{"formula": "tetragonal HfRhIn5", "sg": "P4/mmm, tetragonal", "xc": "DFT-HSE06", "D(E) averaged from about 0.2 eV below to about 0.2 eV above EF [states/eV per atom]": 0.337, "GH [GPa]": 37.32, "Young's modulus (Voigt–Reuss–Hill average) [GPa]": 98.91, "elastic stiffness coefficient c11 [GPa]": 159.9, "elastic stiffness coefficient c12 [GPa]": 50.33, "elastic stiffness coefficient c13 [GPa]": 68.90}
{"formula": "orthorhombic NbCuNi6", "sg": "Cmmm, orthorhombic", "case": "-1% (001) biaxial strain", "xc": "HSE12", "D(E) averaged from about 0.2 eV below to about 0.2 eV above EF [states/eV per atom]": 0.273, "total energy per atom referenced to zero strain [meV/atom]": 2.464, "mean in-plane stress (negative in compression) [GPa]": -3.382}
{"formula": "hcp cadmium metal", "sg": "P6_3/mmc, hexagonal", "case": "under 3 GPa pressure", "xc": "optB88-vdW", "D(E) averaged from about 0.2 eV below to about 0.2 eV above EF [states/eV per atom]": 0.298}
{"formula": "tetragonal TiFeNi2", "sg": "I4/mmm, tetragonal", "xc": "DFT-r2SCAN", "remark": "doubtful", "D(E) averaged from about 0.2 eV below to about 0.2 eV above EF [states/eV per atom]": 0.479, "avg. Fermi velocity vF [10⁵ m/s]": 4.318, "spin polarization around the Fermi energy [%]": -36.05, "GH [GPa]": 90.23, "Young's modulus (Voigt–Reuss–Hill average) [GPa]": 232.5, "elastic stiffness coefficient c11 [GPa]": 240.1}
{"formula": "tetragonal YCr2SiP", "sg": "I4mm, tetragonal", "xc": "DFT-HSE06", "remark": "not the ground state", "D(E) averaged from about 0.2 eV below to about 0.2 eV above EF [states/eV per atom]": 0.348, "spin polarization around the Fermi energy [%]": 9.51, "highest spin moment of any atom [μB]": 3.328}
{"formula": "rhombohedral Ta2NbP3(10-10)", "sg": "R32, rhombohedral", "case": "t_film = 8.2 Å", "xc": "DFT-HSE06", "remark": "doubtful: the average over energy may be far from the value at the Fermi level itself, and can even change the other way", "D(E) averaged from about 0.2 eV below to about 0.2 eV above EF [states/eV per atom]": 0.204}
{"formula": "CuAl", "sg": "Pnma", "case": "on the lattice of AuAl", "xc": "DFT-r2SCAN", "D(E) averaged from about 0.2 eV below to about 0.2 eV above EF [states/eV per atom]": 0.292}
{"formula": "Ta3C2", "sg": "P-3m1", "xc": "rev-vdW-DF2", "D(E) averaged from about 0.2 eV below to about 0.2 eV above EF [states/eV per atom]": 0.556}
{"formula": "CaF2-type platinum dialuminide", "case": "applied [001]–[110] shear of +3.38%", "xc": "DFT-HSE06", "D(E) averaged from about 0.2 eV below to about 0.2 eV above EF [states/eV per atom]": 0.337, "avg. Fermi velocity vF [10⁵ m/s]": 11.58, "total energy per atom referenced to zero strain [meV/atom]": 4.385, "shear stress [GPa]": 2.020}
{"formula": "GeSiC2", "sg": "R3m", "xc": "TASK", "D(E) averaged from about 0.2 eV below to about 0.2 eV above EF [states/eV per atom]": 0.149}
{"formula": "hexagonal Hf3Zr3CoSb2", "sg": "P-62m, hexagonal", "xc": "DFT (LDA)", "D(E) averaged from about 0.2 eV below to about 0.2 eV above EF [states/eV per atom]": 0.783}
{"formula": "tetragonal Rh8Co", "sg": "I4/mmm, tetragonal", "case": "under 4 GPa pressure", "xc": "DFT-PBEsol", "D(E) averaged from about 0.2 eV below to about 0.2 eV above EF [states/eV per atom]": 1.422, "spin polarization around the Fermi energy [%]": 10.39}
{"formula": "cubic RuCuAl2", "sg": "Fm-3m, cubic", "xc": "DFT-PBEsol", "D(E) averaged from about 0.2 eV below to about 0.2 eV above EF [states/eV per atom]": 0.403, "avg. Fermi velocity vF [10⁵ m/s]": 6.894, "GH [GPa]": 56.51, "Young's modulus (Voigt–Reuss–Hill average) [GPa]": 153.1, "elastic stiffness coefficient c11 [GPa]": 201.0, "elastic stiffness coefficient c12 [GPa]": 162.5}
{"formula": "Zr4MgSn", "sg": "I422", "xc": "DFT-r2SCAN", "D(E) averaged from about 0.2 eV below to about 0.2 eV above EF [states/eV per atom]": 0.923, "polarization-averaged intraband plasma energy [eV]": 2.582, "bare in-plane plasma frequency ωp,ab [eV]": 2.254, "free-carrier plasma energy in the c direction [eV]": 3.137, "ρ × λ (directional average) [10⁻¹⁶ Ω m²]": 21.31, "resistivity–mean free path product in the basal plane [10⁻¹⁶ Ω m²]": 27.15}
{"formula": "tetragonal Ba2TiRuO6", "sg": "P4/mmm, tetragonal", "xc": "DFT-r2SCAN", "D(E) averaged from about 0.2 eV below to about 0.2 eV above EF [states/eV per atom]": 0.401}
{"formula": "orthorhombic ordered Ta0.25Nb0.75Mo", "sg": "Pmmm, orthorhombic", "case": "uniaxially strained by +0.8% along [010]", "xc": "DFT-r2SCAN", "D(E) averaged from about 0.2 eV below to about 0.2 eV above EF [states/eV per atom]": 0.597, "total energy per atom referenced to zero strain [meV/atom]": 0.681, "uniaxial stress (tension positive) [GPa]": 1.508}
{"formula": "monoclinic MnSnS3", "sg": "P2_1/m, monoclinic", "case": "FM", "xc": "DFT-HSE06", "D(E) averaged from about 0.2 eV below to about 0.2 eV above EF [states/eV per atom]": 0.124, "spin polarization around the Fermi energy [%]": -32.23, "highest spin moment of any atom [μB]": 4.335}
{"formula": "1T-niobium(IV) telluride", "xc": "MVS", "D(E) averaged from about 0.2 eV below to about 0.2 eV above EF [states/eV per atom]": 0.606, "avg. Fermi velocity vF [10⁵ m/s]": 4.686}
{"formula": "tetragonal ordered InP0.5As0.5", "sg": "P4/mmm, tetragonal", "xc": "rVV10", "D(E) averaged from about 0.2 eV below to about 0.2 eV above EF [states/eV per atom]": 0.542, "avg. Fermi velocity vF [10⁵ m/s]": 6.689}
{"formula": "YNi2P2", "sg": "P-3m1", "case": "on the lattice of ScNi2P2", "xc": "WC", "D(E) averaged from about 0.2 eV below to about 0.2 eV above EF [states/eV per atom]": 0.681}
{"formula": "TaNbGe", "sg": "Fmmm", "xc": "DFT (LDA)", "D(E) averaged from about 0.2 eV below to about 0.2 eV above EF [states/eV per atom]": 0.620}
{"formula": "TiTaAl", "case": "slab cut parallel to the (10-10) plane, thickness: approx. 8 Å", "xc": "WC", "D(E) averaged from about 0.2 eV below to about 0.2 eV above EF [states/eV per atom]": 0.941}
{"formula": "monoclinic Pd2Au2Ag3(1 1 0)", "sg": "C2/m, monoclinic", "case": "t_film = 7.3 Å", "xc": "DFT-HSE06", "D(E) averaged from about 0.2 eV below to about 0.2 eV above EF [states/eV per atom]": 0.278}
{"formula": "WP2", "sg": "C2/m", "case": "+1.8% shear strain between [100] and [010]", "xc": "DFT (LDA)", "D(E) averaged from about 0.2 eV below to about 0.2 eV above EF [states/eV per atom]": 0.289}